Simulation summary

With r2SCAN with HSE06 band edges, we obtain for a Cl<sub>O</sub> center in monoclinic strontium copper oxide (Sr<sub>4</sub>Cu<sub>2</sub>O<sub>7</sub>) (P2<sub>1</sub>/c) (4e Wyckoff site, (x, y, z) = (0.31, 0.73, 0.19)) (remark: further charges may be stable) a number of unpaired electrons (q = +1) of 0.00 and a number of unpaired electrons (q = 0) of 1.
Calculations on S on O's site in CaSe2O5 (Pbca) (site 8c at 0.24 0.13 0.77) with r2SCAN with HSE06 band edges (remark: further charges may be stable) yield a number of unpaired electrons (q = +2) of 0.00, a number of unpaired electrons (q = +1) of 1 and a number of unpaired electrons (q = 0) of 0.00.
Calculations on a Cl<sub>Se</sub> center in 4H-gallium selenide (on the 2a site, fractional coordinates 0, 0, 0.36) with r2SCAN+rVV10 with HSE06 band edges yield a number of unpaired electrons (q = +1) of 0.00, a number of unpaired electrons (q = 0) of 1 and a number of unpaired electrons (q = -1) of 0.00.
With r2SCAN with HSE06 band edges, we obtain for an Ag<sub>i</sub> center in tetragonal calcium silver oxide (CaAg<sub>2</sub>O<sub>4</sub>) (I4<sub>1</sub>/a) (remark: further charges may be stable) a number of unpaired electrons (q = +3) of 0.00, a number of unpaired electrons (q = +2) of 1 and a number of unpaired electrons (q = +1) of 0.00.
With r2SCAN with HSE06 band edges, we obtain for C on O's site in Y3CuO6 (P-1) (site 2i at 0.15 0.29 0.39) (remark: further charges may be stable) a number of unpaired electrons (q = +4) of 0.00 and a number of unpaired electrons (q = +1) of 1.
Calculations on a V<sub>Na</sub> center in hexagonal monosodium phosphoramidate (P6<sub>3</sub>) with r2SCAN with HSE06 band edges (remark: further charges may be stable) yield a number of unpaired electrons (q = 0) of 1 and a number of unpaired electrons (q = -1) of 0.00.
Calculations on a Fe<sub>Ga</sub> center in orthorhombic Ga<sub>2</sub>GeO<sub>5</sub> (Cmcm) with r2SCAN with HSE06 band edges (remark: further charges may be stable) yield a number of unpaired electrons (q = +2) of 3, a number of unpaired electrons (q = +1) of 4, a number of unpaired electrons (q = 0) of 5 and a number of unpaired electrons (q = -1) of 4.
Calculations on a Cl<sub>O</sub> center in inverse spinel magnesium orthostannate (Imma) (Wyckoff position 8h (0, 0.02, 0.24)) with r2SCAN with HSE06 band edges (remark: further charges may be stable) yield a number of unpaired electrons (q = +1) of 0.00 and a number of unpaired electrons (q = 0) of 1.
Calculations on a V<sub>Bi</sub> center in rhombohedral AlBiO<sub>3</sub> (R3c) with r2SCAN with HSE06 band edges yield a number of unpaired electrons (q = -2) of 1 and a number of unpaired electrons (q = -3) of 0.00.
Calculations on a F<sub>O</sub> center in rhombohedral AuOF (R-3) with r2SCAN with HSE06 band edges yield a number of unpaired electrons (q = +1) of 0.00, a number of unpaired electrons (q = 0) of 1 and a number of unpaired electrons (q = -1) of 0.00.
With r2SCAN+rVV10 with HSE06 band edges, we obtain for a H<sub>i</sub> center in α-platinum dioxide (P6<sub>3</sub>mc) a number of unpaired electrons (q = +1) of 0.00, a number of unpaired electrons (q = 0) of 1 and a number of unpaired electrons (q = -1) of 0.00.
Calculations on C vacancy in 8H-SiC (P63mc) (site 2b at 1/3 2/3 0.22) with r2SCAN with HSE06 band edges yield a number of unpaired electrons (q = +2) of 0.00, a number of unpaired electrons (q = +1) of 1 and a number of unpaired electrons (q = 0) of 0.00.